Computed values

According to r2SCAN meta-GGA, La<sub>2</sub>Ru<sub>2</sub>Ga<sub>3</sub> (space group No. 2) has a single-crystal elastic constant C44 of 45.0 GPa, a single-crystal elastic constant C55 of 67.5 GPa, a single-crystal elastic constant C66 of 14.5 GPa, a single-crystal elastic constant C14 of -0.3 GPa, a single-crystal elastic constant C15 of 4.5 GPa and a single-crystal elastic constant C16 of 8.1 GPa.